Simulation summary

Sr23CaSn4O32 (space group Cmmm)
functional: r2SCANh
net magnetic moment: 0.00 μB/formula unit

FeP₃N₆ (space group I-42d, no. 122)
functional: r2SCAN+rVV10
total magnetic moment per formula unit: 0.00 μB

V4TiCN4 (space group P3m1)
functional: DFT-PBE
remark: another spin order may be lower
total magnetic moment: 0.76 μB per formula unit

NdRh2Ge2 (space group I4/mmm)
functional: DFT-r2SCAN
remark: 4f moments left out
total magnetic moment: 0.00 μB/formula unit

PtNiTi₂ (space group Fm-3m, no. 225)
functional: DFT-r2SCAN
magnetic moment: 0.00 μB/formula unit

Ga₄Ir₂Mn (space group R-3m, no. 166)
functional: DFT-r2SCAN
total magnetic moment: 3.42 μB/formula unit

SnLi₂TeO₆ (space group Pnn2, no. 34)
functional: HSEsol
total magnetic moment: 0.00 μB/formula unit

Ti₂PbSrO₆ (space group I4mm, no. 107)
functional: DFT-r2SCAN
M_tot: 0.00 μB per formula unit